compound  symmetry  system  method  result
Ca2Pt4InGe3  P-4m2  -  DFT-r2SCAN  average atomic basin volume of calcium from Bader analysis 13.7 Å³; average atomic basin volume of platinum from Bader analysis 24.8 Å³; average atomic basin volume of indium from Bader analysis 17.9 Å³; average atomic basin volume of germanium from Bader analysis 16.7 Å³
TiMo2Ga  Ama2  -  DFT-r2SCAN  Ga 4p orbital occupancy per atom 2.4; Ga 4p-band center vs. E_F (occupied states) -2.83 eV
ordered Hg0.75Cd0.25S  I-42m  sulfur-site fluorine (F(S))  r²SCAN+rVV10 with HSE06 band edges  transition level ε(+/0) measured from the VBM 0.82 eV; transition level ε(+/0) measured down from the CBM 0.00 eV
Zn0.4375Cd0.5625Se–Hg0.1875Cd0.5Mg0.3125S heterointerface on Zn0.625Cd0.375Se(001)  -  -  HSE06+SOC  conduction band lineup (second layer measured from the first layer) -0.0612 eV; valence band lineup (first layer measured from the second layer) 0.690 eV; computed band gap of the first layer 1.67 eV; computed band gap of the second layer 2.30 eV